Simulation summary

At the optB88-vdW level, In2AsAlSb4 [Pm] shows a formation energy of 0.01 eV/atom.
According to r²SCAN+SOC, Ca3VI8 [#166] has an anisotropy constant K of 0.0093 MJ/m³ and an anisotropy energy E_ani of 0.027 meV per magnetic atom.
At the hybrid DFT (HSE06) level, In4AlGaP2As4 [#8] ((001)-plane biaxial strain: -1.5%) shows a calculated minimum direct band gap of 1.031 eV, a strain energy of 5.376 meV per atom and a ⟨σ∥⟩ (tension positive) of -2.283 GPa.
According to DFT (r2SCAN), NiCuIn3 [#74] has an unscreened plasma frequency of 4.96 eV, a Fermi velocity vF (rms) of 7.67 ×10⁵ m/s, a ρ·λ of 16.1 ×10⁻¹⁶ Ω m², a lowest Drude plasma frequency of 3.84 eV, a maximum plasma energy ħω_p of 5.96 eV and a product of resistivity and electron mean free path along the most favourable axis of 11.2 ×10⁻¹⁶ Ω m².
At the r²SCAN+rVV10 level, MgCdSn2As4 [#82] shows a principal component of the electric field gradient at the magnesium site of 0.37 ×10²¹ V/m², a quadrupole asymmetry parameter for magnesium of 0.00, an unsigned quadrupole coupling constant (QCC) of Mg of 1.80 MHz, a max. NQR freq. (Mg) of 0.541 MHz, a principal component of the electric field gradient at the cadmium site of 1.58 ×10²¹ V/m² and a quadrupole asymmetry parameter for cadmium of 0.00.
According to DFT (r2SCAN), MgZrZnSn [#47] (remark: metallic, and in good metals electrons carry most of the heat) has a κel at 300 K from the Wiedemann–Franz relation of 65 W m-1 K-1, a K/μ of 1.49, a speed of longitudinal sound waves of 5.06 km/s, a shear-wave speed cs of 3.01 km/s, an average speed of sound of 3.34 km/s, a θD of 369 K and a κL,min of 0.85 W m-1 K-1.
At the r²SCAN+SOC level, p-type carriers in Ag2SiS3 [#9] shows a maximum S²σ/τ at 300 K of 20 ×10¹⁰ W/(m K² s), a maximum S²σ/τ at 600 K of 26 ×10¹⁰ W/(m K² s) and a maximum S²σ/τ at 900 K of 28 ×10¹⁰ W/(m K² s).
According to DFT (r2SCAN), BaSrNi2O6 [#187] has a Kurtz–Perry effective second-harmonic generation coefficient dKP of 0.31 pm/V, a maximum SHG coefficient d for parallel pump and harmonic polarizations of 0.45 pm/V and a nonlinear optical Miller delta δM of 0.003 pm/V.
According to DFT (r2SCAN), CoRh3 [#194] has a formation energy of 0.00 eV/atom.
According to r²SCAN+rVV10, PdGeTe3 [R-3m] has an elastic shear modulus of 22 GPa and a Young modulus of 55 GPa.
At the vdW-DF3-opt1 level, LaGaAl [#187] shows a lowest Γ-point phonon frequency excluding acoustic modes (imaginary reported as negative) of 72.39 1/cm.
At the DFT (r2SCAN) level, Ca2PdAu3Ga4 [#115] shows a nearest-neighbour Au–Ga distance of 2.52 Å, a nearest-neighbour Pd–Ga distance of 2.55 Å and a nearest-neighbour Ca–Au distance of 3.25 Å.
At the DFT (r2SCAN) level, Mg3AuZn8 [#160] shows an elastic shear modulus of 40.5 GPa, a Young modulus of 105 GPa, a Poisson's ratio ν of 0.29, a ρ of 7.03 g/cm3, a bulk modulus (K) of 85.3 GPa and a universal anisotropy index A^U of 0.51.
At the r²SCAN+rVV10 level, C16H10F10KNO [#2] shows an electron density-of-states effective mass of 0.91 mₑ, a CB effective density of states at 300 K of 2.2e+19 cm⁻³, an energy difference between the first and second conduction bands of 0.55 eV, a mh* (DOS) of 17 mₑ, a valence-band effective DOS at 300 K of 1.7e+21 cm⁻³ and a valence-band separation Ev1 − Ev2 of 0.02 eV.
According to r²SCAN+SOC, holes in Cu3TaTe3Se [R3m] (remark: The undoped crystal's own electrons and holes change the coefficient by 10 μV/K or more up to 10¹⁸ per cm³ at 900 K, and the second set's often at heavier doping and lower temperature too. Those values hang on the gap, and on giving electrons and holes the same relaxation time. r2SCAN usually makes a gap too narrow. HSE06 gives these bands a gap of 1.60 eV) has a maximum S²σ/τ at 300 K of 7.6 ×10¹⁰ W/(m K² s), a maximum S²σ/τ at 600 K of 24 ×10¹⁰ W/(m K² s) and a maximum S²σ/τ at 900 K of 39 ×10¹⁰ W/(m K² s).
According to hybrid DFT (HSE06), a vacancy on the Hf sublattice in monoclinic HfO2 [#14] (remark: v_Hf(+1) can rearrange into a lower defect; the host may rearrange around v_Hf(+1); a lower state of v_Hf(+1) may be missing; the host may rearrange around v_Hf(0)) has a charge-state transition level (+1/0) referenced to the VBM of 0.75 eV and a donor ionization energy (+1/0) of 4.94 eV.